First-principles data

compound	method	remark	impurity–vacancy exchange barrier [eV]	solute relaxation volume [Å3]	attempt frequency [THz]
Bi impurity in Ag at 480 °C and +1.5 GPa	DFT-PBEsol	positive pressure is hydrostatic tension	0.375	11.1	1.87